{"compound": "glassy O-Ti (33.3 at.% Ti, balance O)", "system": "N interstitial, site average", "method": "HSE", "remark": "this method failed its lab check; a learned potential made the glass", "U_eff (q = 0) [eV]": 0.57, "U_eff (q = -1) [eV]": 0.85, "U_eff (q = -2) [eV]": -1.55}
{"compound": "YPdPtSn", "space_group": "F-43m, cubic", "method": "r²SCAN", "CIELAB lightness L*": 81, "CIELAB a* (+ red, − green)": 0.00, "CIELAB b* (+ yellow, − blue)": 39, "metric chroma C*_ab": 39}
{"compound": "MgSn2F6", "space_group": "P21/c, monoclinic", "system": "holes", "method": "r2SCAN + spin-orbit coupling", "largest ratio of power factor to scattering time at 300 K [×10¹⁰ W/(m K² s)]": 17, "largest ratio of power factor to scattering time at 600 K [×10¹⁰ W/(m K² s)]": 22, "largest ratio of power factor to scattering time at 900 K [×10¹⁰ W/(m K² s)]": 20}
{"compound": "tetragonal HfO2(101) covered by rhombohedral Bi2Se3(0001)", "method": "r2SCAN+rVV10 with HSE06 band edges", "band offset VBM(film) − VBM(substrate) [eV]": 2.27, "band offset CBM(film) − CBM(substrate) [eV]": -3.81}
{"compound": "LaPtZnGe2", "space_group": "I-4m2, tetragonal", "method": "r²SCAN", "smallest germanium–germanium separation d_min [angstrom]": 2.53, "shortest Pt–Ge bond length [angstrom]": 2.54, "shortest Zn–Ge bond length [angstrom]": 2.54, "shortest La–Ge bond length [angstrom]": 3.27}
{"compound": "Mn2FeGe", "space_group": "F-43m, cubic", "method": "MACE-MPA-0 (machine-learned potential)", "G_H [GPa]": 70.44, "VRH-averaged elastic modulus E [GPa]": 180.5, "elastic tensor component C11 [GPa]": 178.6, "elastic tensor component C12 [GPa]": 117.3, "elastic tensor component C44 [GPa]": 121.7, "largest normal-mode wavenumber at the simulation cell's Brillouin-zone center [cm^-1]": 224.6}
{"compound": "CsRb2AgS2", "space_group": "Pnnm", "method": "r2SCAN+rVV10", "electron effective mass m_e* along the a direction [m₀]": 0.36, "effective electron mass in the b direction [m₀]": 0.54, "effective electron mass in the c direction [m₀]": 0.71}
{"compound": "β-GaS", "space_group": "P63/mmc", "system": "Ru substituting for S, 1 in 16", "method": "HSE", "remark": "doubtful: the run may have ended in a false, metastable or unconverged electronic or spin state", "theoretical largest energy gap near the Fermi level [eV]": 0.433, "theoretical E_LUMO − E_HOMO [eV]": 0.000, "experiment": "undoped GaS (P63/mmc): band gap 2.5 eV"}